{"compound": "MgCdGe2P3As", "space_group": "P1, triclinic", "system": "+1.5% uniaxial strain along [010]", "method": "TASK", "calculated lowest direct bandgap [eV]": 2.083}